Calculated properties

1. Zn3SiAs2S2 (P-4m2, No. 115): r2SCAN magnetic moment per formula unit 0.00 μB